[DFT-r2SCAN] BaYBS4 in P21/m: density of states effective mass for electrons = 1.2 mₑ, effective DOS Nc (T = 300 K) = 3.5e+19 cm^-3, spacing of the two lowest CBs = 0.88 eV, effective mass of a hole (m*h) = 0.92 mₑ, hole density-of-states effective mass = 1.6 mₑ, effective DOS Nv (T = 300 K) = 5e+19 cm^-3
[DFT-r2SCAN] Au3In2Zn2 in C2/m, #12: bare Drude plasma energy = 7.46 eV, minimum Drude plasma frequency over polarization directions = 6.61 eV, lowest plasmon frequency = 10.94 eV, quasi-static Q_LSPR (−ε1/ε2) at 633 nm = 1.2, αs (opaque sample) = 22 %, visible transmittance T_vis at a film thickness of 10 nm = 24 %
[r2SCAN+rVV10] BiNiSn in R-3m, #166: layer thickness d (between outermost atomic centres) = 6.06 angstrom, relaxation strain of the exfoliated layer = -0.9 %, bulk layer spacing d = 8.83 angstrom, min. interlayer contact length = 3.72 angstrom
[DFT-r2SCAN] SrRhCuGe2 in I-4m2: Drude plasma frequency = 4.96 eV, Fermi velocity vF (rms) = 5.54 ×10⁵ m/s, interconnect figure of merit ρλ = 11.7 ×10⁻¹⁶ Ω m², minimum plasma energy ħω_p = 4.85 eV, maximum Drude plasma frequency = 5.01 eV, ρλ product along the best axis = 10.8 ×10⁻¹⁶ Ω m²
[r2SCAN+rVV10 with HSE06 band edges] Mo3S2Se4 in P3m1, #156, Se vacancy, 1b site at fractional coordinates 1/3, 2/3, 0.08, optimal growth conditions for forming this defect (remark: further charges may be stable): E_form at the VBM (q = 0) = 1.66 eV
[r2SCAN+U shifted to the HSE06 gap] F5MgMo in C2/c, #15: threshold energy for direct absorption of 1 per micrometer = 4.63 eV, computed energy difference ΔE (absorption onset minus band gap) = 0.67 eV, threshold energy for direct absorption of 10 per micrometer = 7.65 eV, α at 589 nm (direct transitions only) = 0.00 per μm, theoretical maximum power conversion efficiency of a 0.5 μm thick solar cell from direct absorption = 0.0 %
[r2SCAN+rVV10] KZrS2F in Pnma, (100) surface: surface ionization potential = 3.5 eV
[DFT-r2SCAN] Pd6Sc5Zn in Immm, #71: shear modulus μ = 33.6 GPa, elastic modulus = 92.2 GPa, Poisson's coefficient ν = 0.37, mass per unit volume = 7.47 g/cm^3, K = 122 GPa, universal anisotropy index (5G_V/GR + KV/KR − 6) = 0.37